Computed values

Y$_{6}$As$_{5}$Bi [C2/m] was studied in LAK, where its density of states within about 0.4 eV of the Fermi energy equals 0.095 states/eV per atom.
BiPt$_{10}$La [Pmmm] was studied in r²SCAN, where its Im ε$_{inter}$ at ħω = 0.5 eV equals 106, its Im ε$_{inter}$ at ħω = 0.75 eV equals 64, its Im ε$_{inter}$ at ħω = 1 eV equals 48, its Im ε$_{inter}$ at ħω = 1.25 eV equals 38, its Im ε$_{inter}$ at ħω = 1.5 eV equals 30 and its Im ε$_{inter}$ at ħω = 2 eV equals 25.
TaSb [P4/nmm] was studied in r2SCAN+rVV10, where its CIELAB lightness L* equals 79, its colour parameter a* equals -3, its CIELAB b* equals 3 and its C*$_{ab}$ equals 4.
In$_{3}$AuAg [P2/m] was studied in r²SCAN, where its average volume per atom equals 23.1 Å³/atom.